DFT results

Crystal, Symmetry, Method, Result
TlSbH2F8, #12, r²SCAN+rVV10 shifted to the HSE06 gap, "refractive index along the b axis at 589 nm 1.50; n(589 nm) at 4° from the a axis 1.51; n (λ = 589 nm, E nearly ⊥ ab) 1.55"
sodium chromium tin oxide (Na3Cr3SnO8), #166, r²SCAN+U shifted to the HSE06 gap, ordinary refractive index at 589 nm 1.98; RI at 589 nm (along c) 1.81
cesium lithium vanadium selenide (Cs2LiVSe4), #70, r²SCAN+rVV10 shifted to the HSE06 gap, n_a(589 nm) 2.98; refractive index along the b axis at 589 nm 2.67; RI at 589 nm (along c) 2.55
silver nickel fluoride (AgNiF3), #63, r²SCAN+U shifted to the HSE06 gap, n_a(589 nm) 1.72; refractive index along the b axis at 589 nm 1.69; RI at 589 nm (along c) 1.68
K(IF5)2(HF2), #140, r²SCAN shifted to the HSE06 gap, ordinary refractive index at 589 nm 1.52; RI at 589 nm (along c) 1.58
Rb2Cr2SnSe6, C2/m, r²SCAN+rVV10 shifted to the HSE06 gap, refractive index n for 589 nm light polarised normal to (001) 2.69; n_a(589 nm) 3.60; refractive index along the b axis at 589 nm 3.69
cesium copper sulfide (CsCuS), #62, r²SCAN+rVV10 shifted to the HSE06 gap, n_a(589 nm) 1.92; refractive index along the b axis at 589 nm 2.49; RI at 589 nm (along c) 2.06
magnesium cadmium telluride (MgCdTe2), #160, r²SCAN+rVV10 shifted to the HSE06 gap, ordinary refractive index at 589 nm 2.73; RI at 589 nm (along c) 2.69
Ba4ZnTiTa2O12, #141, r²SCAN shifted to the HSE06 gap, ordinary refractive index at 589 nm 2.18; RI at 589 nm (along c) 2.20
MnInGaF6, P312, r²SCAN+U shifted to the HSE06 gap, ordinary refractive index at 589 nm 1.63; RI at 589 nm (along c) 1.62
strontium ruthenium fluoride (SrRuF6), #2, r²SCAN shifted to the HSE06 gap, refractive index for 589 nm light polarised at an angle of 38° to the b-axis 1.66; refractive index n for 589 nm light polarised at 20° to the c axis 1.70; n(589 nm) at 55° from the a axis 1.73
rubidium mercury chloride (RbHg3Cl7), #12, r²SCAN+rVV10 shifted to the HSE06 gap, n(589 nm) at 42° from the a axis 1.82; refractive index along the b axis at 589 nm 1.95; refractive index n for 589 nm light polarised at 36° to the c axis 2.14